Simulation summary

* RhPt7 (Fm-3m): r2SCAN cell volume V (32 atoms) 487.5 Å³
* Pt4Pd (R-3m): EAM (force field) unit-cell volume (hexagonal axes) 224.1 Å³, number of atoms in the cell 15
* HfBe4Zn (P-6m2): PBE unit cell volume (Z = 1) 67.80 Å³
* BaCuZnGe2 (I-4m2): PET-OMat-S (machine-learned potential) volume of the unit cell 212.9 Å³, number of atoms in the cell 10
* Ca3Ag3P2As (P-62m): PET-OMAD-S+D3(BJ) (machine-learned potential) unit cell volume (Z = 1) 168.0 Å³
* VFe2Ga (Fm-3m): PET-OMAD-S (machine-learned potential) volume of the unit cell 179.9 Å³, number of formula units Z 4, volume per atom 11.24 Å³
* Ta2O5 (C2/m): MS2 (remark: doubtful: a label or description may not fit the structure that was computed) unit cell volume (Z = 2) 247.9 Å³
* TlBa2SbO6 (P-3m1): r2SCAN volume of the conventional unit cell 464.7 Å³, number of formula units Z 3, volume per atom 15.49 Å³
* TlBa2BiS4 (Cm): r2SCAN+rVV10 cell volume V (16 atoms) 484.5 Å³
* Y3AgAl3Ge2 (P-62m): r2SCAN+SOC volume of the unit cell 183.3 Å³, number of atoms in the cell 9
* PSI3 (P21/m): r2SCAN+D4 unit-cell volume (10 atoms) 378.8 Å³
* Nb5Rh (Cmmm): r2SCAN conventional cell volume 206.4 Å³, number of atoms in the cell 12
* NaInTe2 (I4/mcm): HSE06 conventional cell volume (Z = 4) 505.3 Å³, volume per atom 31.58 Å³
* bcc W: SCAN volume of the conventional unit cell 30.95 Å³, number of atoms in the cell 2
* K3BiO3 (P2_13): r2SCAN+rVV10 unit cell volume (Z = 4) 566.4 Å³
* MgCd3ZnTe5 (R3m): PBEsol unit cell volume (hexagonal axes) 983.0 Å³, number of formula units Z 3
* AlB2N3 (C2/m): rev-vdW-DF2 volume of the conventional unit cell (Z = 4) 247.9 Å³
* Au8Al (I4/mmm): HSE03 unit-cell volume 311.1 Å³, number of atoms in the cell 18
* Zr8MnNi (C2/m): PET-OMat-S (machine-learned potential) unit-cell volume (Z = 2) 408.1 Å³
* Nb2Sn3S2Se8 (P3m1): r2SCAN+rVV10 unit-cell volume 361.6 Å³, number of atoms in the cell 15, volume per atom 24.11 Å³
* Mn2Ga3CrO8 (R-3m): r2SCAN+U unit cell volume (hexagonal axes, Z = 3) 454.0 Å³, volume per atom 10.81 Å³
* CsCaBiBr6 (P-31c): r2SCAN volume of the conventional unit cell (18 atoms) 779.4 Å³
* MgSi (Pnma): r2SCAN-L unit cell volume 148.7 Å³, number of atoms in the cell 8
* SrAu2MgSn (I-4m2): r2SCAN+SOC unit cell volume 239.5 Å³, number of atoms in the cell 10
* Ba3FeNb2O9 (P-3m1): r2SCAN unit-cell volume (15 atoms) 205.3 Å³
* Zr3Mn3Ir3SiGe2 (Imm2): r2SCAN volume of the unit cell (24 atoms) 352.1 Å³
* Ba8Rh2N (C2/m): r2SCAN+rVV10 volume of the conventional unit cell (22 atoms) 909.7 Å³
* Li4Na2HgPb (P4/mmm): PET-OMAD-S (machine-learned potential) cell volume V (8 atoms) 163.3 Å³
* RbAgO (I4/mmm): SevenNet-0+D3(BJ) (machine-learned potential) unit cell volume 587.0 Å³, number of formula units Z 8
* Ni2B (C2/m): r2SCAN+rVV10 volume of the conventional unit cell 104.0 Å³, number of formula units Z 4
* Ir2ZnAl (I4/mmm): HSE06 volume of the conventional unit cell 107.2 Å³, number of formula units Z 2
* Zr2CSe MAX phase (P63/mmc): r2SCAN conventional cell volume 132.1 Å³, number of formula units Z 2, volume per atom 16.52 Å³